[r2SCAN+rVV10] C12H14N2OS [P-1]: m_e* (18° from [110]) = 7.1 m_e, m_e* (19° from [1−1−1]) = 13 m_e, m_e* (10° from [101]) = 19 m_e
[r2SCAN] EuP2Zn2 [P-3m1]: DOS at the Fermi level = 0.13 per eV per atom
[HSE06] S3SiTe3Y8 [R-3m]: calculated SOC-corrected band gap = 0.00 eV
[r2SCAN+rVV10] BiLa3Rb4Se8 [R-3m]: E_f = -1.8 eV/atom